Y3CaH6 [R-3m] by r2SCAN => calculated energy band gap 0.0 eV
CeKRbTeO6 [F-43m] by HSE06 => calculated energy band gap 3.3 eV
ordered AlP0.75As0.25 [Amm2], (001) biaxial strain, ε∥ = +2%, ε⊥ = 0 by HSE06@PBE (remark: doubtful: the step to a band edge, which was taken from another method's bands, may not hold here) => calculated energy band gap 2.1 eV
K2CuInCl6 [Fm-3m] by HSE06 => calculated energy band gap 1.3 eV